When Ba2Ag2Sn in C2/c is calculated with G0W0 from r2SCAN, the lifetime of electrons at 2 eV by G0W0 is 5.1 fs, the inelastic mean free path of electrons at 2 eV by G0W0 is 1.6 nm, the inelastic mean free path of electrons at 5 eV by G0W0 is 0.54 nm, the lifetime of holes at 2 eV by G0W0 is 5.0 fs and the inelastic mean free path of holes at 2 eV by G0W0 is 1.8 nm. When CuIn₂AsSe₂ in I4̄m2 (-1.5% (001) biaxial strain) is calculated with r2SCAN, the lowest optical phonon at the zone centre (negative if imaginary) is 44.56 cm⁻¹. When F replacing Se in ordered Mg₀.₅Zn₀.₅Se in Cm (site 2a: 0.68 0 0.55) is calculated with r2SCAN+rVV10 with HSE06 band edges, the zero phonon line (hole capture at charge -1) is 1.89 eV, the relaxation energy (hole capture at charge -1) is 0.83 eV, the mean phonon energy (hole capture at charge -1) is 19 meV, the lower bound on the Huang Rhys factor (hole capture at charge -1) is 43.1, the classical barrier to nonradiative capture (hole capture at charge -1) is 0.34 eV and the emission peak if radiative (hole capture at charge -1) is 1.06 eV. When ordered Cs₀.₃₇₅Rb₀.₆₂₅H in R3̄m is calculated with r2SCAN+rVV10 shifted to the HSE06 gap, the refractive index at long wavelengths is 1.65, the electronic permittivity is 2.73, the refractive index at 589 nm is 1.71, the birefringence at long wavelengths is 0.001, the birefringence at 589 nm is 0.001 and the Abbe number is 16. We ran r2SCAN+rVV10 on CsCl₂F in P4/mmm and found that its nearest neighbours (Cl–Cl) is 2.07 Å, its nearest neighbours (Cl–F) is 2.40 Å and its nearest neighbours (Cs–F) is 2.93 Å. When calcium carbonate (CaCO₃) in P1̄ is calculated with r2SCAN, the electron density of states mass is 2.6 m_e, the effective density of conduction states at 300 K is 1.1e+20 per cm³, the distance to the next conduction band is 0.54 eV, the hole mass is 4.0 m_e, the hole density of states mass is 4.5 m_e and the effective density of valence states at 300 K is 2.4e+20 per cm³. We ran r2SCAN on V₆Cr₂Ga in C2/m and found that its largest spin moment within a sphere is 1.76 μB. We ran r2SCAN on KAgS₂O₇ in P1̄ and found that its calculated band gap is 3.5 eV. When pyrochlore dysprosium dititanate is calculated with r2SCAN, the mean Bader charge (Dy) is 2.23 e, the mean Bader charge (Ti) is 2.39 e and the mean Bader charge (O) is -1.32 e. We ran r2SCAN on the (11̄2) facet of Mg₁₁BeSnSi₁₁As₂₄ in P1 and found that its surface energy is 0.7 J/m². We ran r2SCAN on Ti₄C₂O in C2/m and found that its absorption of a small sphere in water (400 to 700 nm) is 16 μm²/μm³ and its absorption of a small sphere in water (700 to 1350 nm) is 5.0 μm²/μm³. We ran r2SCAN+rVV10 on Ba₂BiAlSe₅ in Cmc2₁ and found that its energy above hull is 0.0 meV/atom, its cohesive energy is 4.23 eV/atom, its density is 5.64 g/cm³ and its formation energy with spin-orbit coupling is -1.502 eV/atom. We ran r2SCAN on SrCaHgSn in P4/nmm and found that its shear modulus is 28.4 GPa and its Young's modulus is 67.8 GPa. We ran r2SCAN on CoPd₂Au in P4/mmm and found that its log moment slope with log volume is -0.03 and its hydrostatic bulk modulus is 160 GPa. When ordered Ta₁.₅Nb₀.₅Mo in P4/mmm is calculated with r2SCAN, the bulk modulus is 217 GPa. When PrCuAl₃ in I4mm is calculated with r2SCAN, the mean Bader charge (Pr) is 1.37 e, the mean Bader charge (Cu) is -2.33 e and the mean Bader charge (Al) is 0.32 e. When CsRbAg₂Br₄ in P4/mmm is calculated with HSE06, the calculated least direct gap is 2.55 eV and the calculated band gap with spin-orbit coupling is 1.31 eV. We ran PBEsol on CrCo₂Ge in P4/mmm ((110) biaxial strain, ε_∥ = +1.6%, ε_⊥ = 0) and found that its density of states within about 0.2 eV of the Fermi level is 0.541 states/eV per atom, its mean Fermi velocity is 2.272 10⁵ m/s, its spin polarisation near the Fermi level is 91.40 %, its largest spin moment on one atom is 1.976 μB, its energy relative to the unstrained cell is 8.252 meV/atom and its mean in-plane stress, positive in tension is 7.314 GPa. We ran WC on Ag₂PbCl₄ in C2/m (remark: without LO-TO splitting) and found that its top optical phonon is 229 cm⁻¹. We ran r2SCAN on CeHf3O8 in P-1 and found that its rms displacement along one axis (O, 0 K) is 5.5 pm, its rms displacement along one axis (O, 300 K) is 7.9 pm, its rms displacement along one axis (Ce, 0 K) is 2.9 pm, its rms displacement along one axis (Ce, 300 K) is 6.0 pm, its rms displacement along one axis (Hf, 0 K) is 2.8 pm and its rms displacement along one axis (Hf, 300 K) is 5.8 pm. We ran r2SCAN on La2Pt2Al in C2/c and found that its field gradient Vzz (La) is 10.3 ×10²¹ V/m², its field gradient's asymmetry (La) is 0.98, its quadrupole coupling size (La) is 51.3 MHz, its highest NQR line (La) is 9.86 MHz, its field gradient Vzz (Al) is -0.91 ×10²¹ V/m² and its field gradient's asymmetry (Al) is 0.14. We ran PBE0 on La on Hf's site next to Mg on Hf's site in monoclinic HfO2 in P21/c (remark: the host may rearrange around La_Hf–Mg_Hf(+2); the host may rearrange around La_Hf(+1); the host may rearrange around Mg_Hf(+1)) and found that its binding energy (positive if they attract) (La_Hf(+1) + Mg_Hf(+1) → La_Hf–Mg_Hf(+2)) is 0.48 eV. When Ba2ScO3Br in P4/nmm is calculated with r2SCAN, the bulk modulus is 54 GPa. When negative charge carriers (e⁻) in SrZnOSe in P6₃mc is calculated with r2SCAN+SOC, the highest power factor over relaxation time (300 K) is 2.1 ×10¹⁰ W/(m K² s), the highest power factor over relaxation time (600 K) is 6.0 ×10¹⁰ W/(m K² s) and the highest power factor over relaxation time (900 K) is 12 ×10¹⁰ W/(m K² s). When CaIrO₃F in Pc is calculated with r2SCAN, the volume is 13 Å³ per atom. We ran r2SCAN with the coupling to phonons on Hf₂ZrO in Cc and found that its Sommerfeld coefficient γ in r2SCAN is 2.87 mJ/(mol K²). We ran r2SCAN on SbInF₆ in R3̄ and found that its calculated smallest direct gap is 3.912 eV. When O replacing P in BeCdGe₂P₄ in I4̄ (in the growth limit that most favours this defect) is calculated with r2SCAN with HSE06 band edges, the formation energy with Fermi level at valence band top (charge +1) is 2.92 eV, the formation energy with Fermi level at valence band top (charge 0) is 3.14 eV and the formation energy with Fermi level at valence band top (charge -1) is 3.79 eV. When ordered Ta₀.₅Nb₀.₅Mo in P4/mmm is calculated with r2SCAN, the density of states within about 0.2 eV of the Fermi level is 0.595 states/eV per atom and the mean Fermi velocity is 7.358 10⁵ m/s. When a dilute Cu solute in ErCd3 in Cmcm is calculated with r2SCAN (remark: it replaces Cd), the heat of solution at saturation is 0.59 eV and the change of volume is -9.3 Å³ per solute atom. We ran r2SCAN+rVV10 on NaBiMgCl₆ in P3̄1c and found that its mean electron mass is 1.50 electron masses. We ran r2SCAN on AgZn₃ in P6₃/mmc and found that its mean Bader basin volume (Ag) is 17.9 Å³ and its mean Bader basin volume (Zn) is 13.8 Å³.